Simulation summary

Within r2SCAN+rVV10, Ba2LuAlSe5 in P-1 is found to have a ΔE_hull of 0.0 meV/atom, an atomization energy per atom of 4.93 eV per atom and a theoretical density of 5.61 g/cm3.